DFT results

r2SCAN, averaged at 300 K, over all directions gives indium fluoride [No. 167] a mean hole mass of 5.93 mₑ.
r2SCAN+rVV10, averaged at 300 K gives HgLi2Cl4 [No. 227] a mean hole mass of 1.77 mₑ.